YGa3 in Pm-3m; PET-OMAD-S (machine-learned potential); min. optical phonon freq. at Γ (imag. as negative): 86.27 cm^-1; directionally averaged linear coefficient of thermal expansion (CTE) at 300 K: 4.823 ppm/K; thermodynamic Grüneisen parameter γth at 300 K: 0.515; Cp(300 K): 96.60 J/(mol K); entropy at 298.15 K: 157.16 J/(mol K)
TiNbCu2Ge4 in P4mm; r2SCAN meta-GGA; energy above hull (E_hull): 0.0 meV/atom; E_coh: 4.62 eV atom⁻¹; Fermi-level density of states: 0.20 per eV per atom; unrenormalized Sommerfeld coefficient γ0: 3.68 mJ/(mol K²); density: 7.73 g/cm³
Co3CuAl3 in R3m, -1.5% uniaxial strain along [0001]; PBEsol+DMFT; Sommerfeld constant: 57.323 mJ/(mol K²)
Y2IrPd3Ge4 in P-4m2; r2SCAN meta-GGA; energy above hull (E_hull): 46 meV/atom; E_coh: 5.11 eV atom⁻¹; Fermi-level density of states: 0.49 per eV per atom; unrenormalized Sommerfeld coefficient γ0: 11.5 mJ/(mol K²); density: 9.02 g/cm³; ΔHf (incl. SOC): -0.791 eV atom⁻¹
LaAgGa2Al4 in P4/mmm; r2SCAN meta-GGA; energy above hull (E_hull): 0.0 meV/atom; E_coh: 3.73 eV atom⁻¹; Fermi-level density of states: 0.25 per eV per atom; unrenormalized Sommerfeld coefficient γ0: 4.80 mJ/(mol K²); density: 5.23 g/cm³
Li4Au2ZnSn in P-4m2; r2SCAN meta-GGA; energy above hull (E_hull): 4 meV/atom; E_coh: 2.73 eV atom⁻¹; Fermi-level density of states: 0.30 per eV per atom; unrenormalized Sommerfeld coefficient γ0: 5.60 mJ/(mol K²); density: 7.94 g/cm³; ΔHf (incl. SOC): -0.502 eV atom⁻¹
BaPtCuGa5 in Imm2; r2SCAN meta-GGA; energy above hull (E_hull): 42 meV/atom; E_coh: 3.72 eV atom⁻¹; Fermi-level density of states: 0.34 per eV per atom; unrenormalized Sommerfeld coefficient γ0: 6.40 mJ/(mol K²); density: 8.01 g/cm³; ΔHf (incl. SOC): -0.486 eV atom⁻¹
Cu3Si in P63/mmc; r2SCAN, harmonic; upper-to-lower edge frequency ratio of the lowest phonon band gap (r2SCAN, 1 if no gap): 1; phonon zero-point energy computed with the r2SCAN functional: 34.0 meV/atom; harmonic vibrational entropy at 298 K from r2SCAN: 123.6 J/(mol K)
La3Mg4Al2 in C2/m; r2SCAN meta-GGA; energy above hull (E_hull): 102 meV/atom; E_coh: 3.05 eV atom⁻¹; Fermi-level density of states: 0.71 per eV per atom; unrenormalized Sommerfeld coefficient γ0: 15.12 mJ/(mol K²); density: 3.81 g/cm³
Zr2VAlN2 in Imm2, lattice fixed to that of Ti2VAlN2; PBEsol+DMFT; Sommerfeld constant: 10.842 mJ/(mol K²)
Ba5Sm8Mn4O21 in I4/m; r2SCAN+U; molar heat capacity at constant volume at 50 K: 186 J/(mol K); molar heat capacity at constant volume at 100 K: 426 J/(mol K); molar heat capacity at constant volume at 200 K: 699 J/(mol K); molar heat capacity at constant volume at 298 K: 813 J/(mol K); molar heat capacity at constant volume at 600 K: 908 J/(mol K); molar heat capacity at constant volume at 1000 K: 935 J/(mol K)
SrAg4Au in F-43m; r2SCAN meta-GGA; energy above hull (E_hull): 73 meV/atom; E_coh: 3.00 eV atom⁻¹; Fermi-level density of states: 0.38 per eV per atom; unrenormalized Sommerfeld coefficient γ0: 5.40 mJ/(mol K²); density: 9.61 g/cm³; ΔHf (incl. SOC): -0.209 eV atom⁻¹
VNiAs in Pnma, ε_[100] = +1%, uniaxial; PBEsol+DMFT; Sommerfeld constant: 3.711 mJ/(mol K²)
LaRhTe in F-43m; PET-OMAD-S (machine-learned potential); min. optical phonon freq. at Γ (imag. as negative): 85.06 cm^-1; directionally averaged linear coefficient of thermal expansion (CTE) at 300 K: 18.38 ppm/K; thermodynamic Grüneisen parameter γth at 300 K: 3.335; Cp(300 K): 77.19 J/(mol K); entropy at 298.15 K: 132.36 J/(mol K)
Hf3TiCN2 in I4mm; PBEsol+DMFT; Sommerfeld constant: 10.129 mJ/(mol K²)
VW3 in Immm, -2.4% biaxial strain parallel to (010); PBEsol+DMFT; Sommerfeld constant: 4.308 mJ/(mol K²)
Hf2MoCu in Fm-3m; r2SCAN meta-GGA; energy above hull (E_hull): 70 meV/atom; E_coh: 5.66 eV atom⁻¹; Fermi-level density of states: 0.64 per eV per atom; unrenormalized Sommerfeld coefficient γ0: 6.04 mJ/(mol K²); density: 12.32 g/cm³; ΔHf (incl. SOC): -0.098 eV atom⁻¹
a-Se0.71Ge0.16Sb0.13; r2SCAN+rVV10 (remark: a learned potential made the glass); S_vib(300 K): 5.09 k_B per atom; ZPE: 25.9 meV/atom
ZrRuRhIn in F-43m; r2SCAN meta-GGA; energy above hull (E_hull): 0.0 meV/atom; E_coh: 5.67 eV atom⁻¹; Fermi-level density of states: 0.09 per eV per atom; unrenormalized Sommerfeld coefficient γ0: 0.88 mJ/(mol K²); density: 10.15 g/cm³
SrNiSnGe2 in I4mm; PBEsol+DMFT; Sommerfeld constant: 4.940 mJ/(mol K²)
CoAuAgSn2(11-20) surface in P3m1, 6.5-Å-thick slab; PBEsol+DMFT; Sommerfeld constant: 17.775 mJ/(mol K²)
Sc3NiGa3Sn2 in P-62m; r2SCAN meta-GGA; energy above hull (E_hull): 79 meV/atom; E_coh: 4.10 eV atom⁻¹; Fermi-level density of states: 0.59 per eV per atom; unrenormalized Sommerfeld coefficient γ0: 12.42 mJ/(mol K²); density: 6.18 g/cm³; ΔHf (incl. SOC): -0.573 eV atom⁻¹
Hg2CdTe2Se in Cmc21; r2SCAN+rVV10; entropy of lattice vibrations at 50 K: 82.8 J/(mol K); entropy of lattice vibrations at 100 K: 156.0 J/(mol K); entropy of lattice vibrations at 200 K: 249.6 J/(mol K); entropy of lattice vibrations at 298 K: 307.2 J/(mol K); entropy of lattice vibrations at 600 K: 410.4 J/(mol K); entropy of lattice vibrations at 1000 K: 486.6 J/(mol K)
La2RuSe in P4mm; r2SCAN+rVV10; energy above hull (E_hull): 76 meV/atom; E_coh: 5.64 eV atom⁻¹; Fermi-level density of states: 0.22 per eV per atom; unrenormalized Sommerfeld coefficient γ0: 2.08 mJ/(mol K²); density: 6.89 g/cm³
Hf2PdGe2 in P4/mbm; PBEsol+DMFT; Sommerfeld constant: 5.435 mJ/(mol K²)
Sc6RuSb2 in P-62m; r2SCAN meta-GGA; energy above hull (E_hull): 12 meV/atom; E_coh: 4.71 eV atom⁻¹; Fermi-level density of states: 0.79 per eV per atom; unrenormalized Sommerfeld coefficient γ0: 16.65 mJ/(mol K²); density: 5.09 g/cm³; ΔHf (incl. SOC): -0.755 eV atom⁻¹
Sc2In in P-62m; r2SCAN meta-GGA; energy above hull (E_hull): 58 meV/atom; E_coh: 3.90 eV atom⁻¹; Fermi-level density of states: 0.67 per eV per atom; unrenormalized Sommerfeld coefficient γ0: 4.74 mJ/(mol K²); density: 4.79 g/cm³
Ir3Ga in I4/mmm; r2SCAN meta-GGA; energy above hull (E_hull): 67 meV/atom; E_coh: 6.21 eV atom⁻¹; Fermi-level density of states: 0.45 per eV per atom; unrenormalized Sommerfeld coefficient γ0: 4.20 mJ/(mol K²); density: 18.96 g/cm³; ΔHf (incl. SOC): -0.145 eV atom⁻¹
α-ZnP2O6 in C2/c; r2SCAN, harmonic; upper-to-lower edge frequency ratio of the lowest phonon band gap (r2SCAN, 1 if no gap): 1.12; phonon zero-point energy computed with the r2SCAN functional: 96.7 meV/atom; harmonic vibrational entropy at 298 K from r2SCAN: 140.4 J/(mol K)
AuGa with Zn on 6 of 12 Au sites and In on 2 of 12 Ga sites; r2SCAN meta-GGA (remark: it fails the test of stability); excess volume relative to the pure elements: 0.28 %; ΔHf: -0.0813 eV/atom; energy above competing phases: 0.1020 eV/atom
TaFeB4(11-20) surface in P6/mmm, 9.3-Å-thick slab; PBEsol+DMFT; Sommerfeld constant: 10.548 mJ/(mol K²)
NaAg2SbBr8 in P2/m; r2SCAN+rVV10; energy above hull (E_hull): 52 meV/atom; E_coh: 2.48 eV atom⁻¹; Fermi-level density of states: 0.51 per eV per atom; unrenormalized Sommerfeld coefficient γ0: 14.5 mJ/(mol K²); density: 4.78 g/cm³; ΔHf (incl. SOC): -0.630 eV atom⁻¹